Calculated properties

| Crystal | Space group | Functional | Calculated energy band gap [eV] |
|---|---|---|---|
| CrO₂(OH) | P1, no. 1 | HSE06 hybrid DFT | 3.03 |